N12-SX gives Ba2IrH5 [I4mm, No. 107] a unit cell volume of 261.4 Å³ and a number of atoms in the cell of 16.
PBE gives CuAu-ordered GaAlAs2 a unit-cell volume (4 atoms) of 94.66 Å³.